Calculated properties

[r²SCAN+rVV10] amorphous Ge33Se53Te14 (remark: a learned potential made the glass): harmonic specific heat at 500 K = 0.292 J/g·K, harmonic specific heat at 600 K = 0.294 J/g·K
[r2SCAN meta-GGA] Sc-Mn-Ga compound Sc3Mn2Ga6 [Pnma, No. 62]: Sc 3d PDOS at EF (states/eV/Sc atom) = 0.65, Mn 3d PDOS at EF (states/eV/Mn atom) = 0.65, Ga 4s PDOS at EF (states/eV/Ga atom) = 0.026, Ga 4p PDOS at EF (states/eV/Ga atom) = 0.20